formula	symmetry	system	functional	remark	result
tetragonal HfZr3TiN5	#107	oxygen-for-nitrogen substitution (ON) (next to 1 Hf, 1 Ti and 4 Zr), 4% O doping	r²SCAN+SOC	-	N(E) within ~0.4 eV of E_F 0.362 states/eV per atom
inverse perovskite Ca3TlN	-	neutral calcium-on-thallium antisite (CaTl), 40-atom supercell	r2SCAN	doubtful	N(E) within ~0.4 eV of E_F 0.572 states/eV per atom
tetragonal YMn2Ga2C	#123	neutral vacant carbon site (VC), 24-atom supercell	r2SCAN	-	N(E) within ~0.4 eV of E_F 0.460 states/eV per atom; spin polarisation in the vicinity of the Fermi level 16.65 %; total spin magnetic moment of the cell 22.55 μB; largest single-site spin moment (m_max) 2.999 μB
ZrCoSi	Pnma	+3% biaxial strain in the (100) plane	mBEEF	-	N(E) within ~0.4 eV of E_F 0.707 states/eV per atom
monoclinic Sc5S6	#12	indium-for-scandium substitution (InSc) (site 3 of 3), substitution level 1/15	HSE06	-	N(E) within ~0.4 eV of E_F 0.310 states/eV per atom
orthorhombic IrWO5	#38	fluorine-for-oxygen substitution (FO) (next to 2 Ir and 1 W), substitution level 1/20	HSEsol	-	N(E) within ~0.4 eV of E_F 0.167 states/eV per atom
Zr6IrTe2	P31m	Hf substituting for Zr (14-fold site), 1 in 18	r2SCAN	-	N(E) within ~0.4 eV of E_F 0.627 states/eV per atom
super-Cmcm InSb	-	iron-for-indium substitution (FeIn) (site 2 of 2), substitution level 1/12	PBEsol	-	N(E) within ~0.4 eV of E_F 0.494 states/eV per atom; spin polarisation in the vicinity of the Fermi level -17.89 %; total spin magnetic moment of the cell 2.715 μB; largest single-site spin moment (m_max) 2.658 μB